1. trigonal Ti₂V₄O₉ [P3̄c1, no. 165], (0001) facet: r2SCAN+U+rVV10 surface energy σ 1.80 J/m2
2. tetragonal HfZrPdAg [P4mm, no. 99]: r²SCAN reflectance dip wavelength 580 nm, R_min at the reflectivity dip 49 %